First-principles data

monoclinic KNd(SO4)2·H2O in P21/c, vacancy on the K sublattice; DD-RSH-CAM (remark: further charges may be stable; 4f levels left out); acceptor level (0/-) above Ev 2.42 eV; acceptor level (0/-) below Ec 7.99 eV
Ba2ScBiO6 in R-3, +2% biaxial strain in the (0001) plane; SevenNet-0 (machine-learned potential) (remark: without LO-TO splitting); top zone-centre optical mode 608 cm^-1